{"compound": "trigonal LiYZn2Ge2", "space_group": "P-3m1, #164", "method": "r²SCAN", "unit cell volume [Å³]": 105.6, "number of formula units Z": 1}
{"compound": "monoclinic NaLi2Co3O6", "space_group": "C2/m, #12", "method": "GGA-PBE", "unit cell volume [Å³]": 211.9, "number of formula units Z": 2}
{"compound": "tetragonal TaNi6Ge", "space_group": "P4/mmm, #123", "method": "r²SCAN", "unit cell volume (8 atoms) [Å³]": 92.45}
{"compound": "rhombohedral ordered Sn0.25Ge0.75", "space_group": "R3m, #160", "method": "HSE", "unit cell volume (hexagonal axes) [Å³]": 621.5, "number of atoms in the cell": 24}
{"compound": "tetragonal Rh5BeGa4", "space_group": "P4/mmm, #123", "method": "r²SCAN", "unit cell volume (10 atoms) [Å³]": 129.5, "volume per atom [Å³]": 12.95}
{"compound": "wurtzite HgSe", "method": "SCAN", "unit cell volume [Å³]": 116.7, "number of atoms in the cell": 4, "volume per atom [Å³]": 29.19}
{"compound": "rhombohedral CaB2GeO6", "space_group": "R-3, #148", "method": "r²SCAN", "unit cell volume (hexagonal axes) [Å³]": 301.6, "number of atoms in the cell": 30}
{"compound": "rhombohedral ZnGeSb2", "space_group": "R3m, #160", "method": "GGA-PBEsol", "unit cell volume (hexagonal axes) [Å³]": 337.1, "number of atoms in the cell": 12}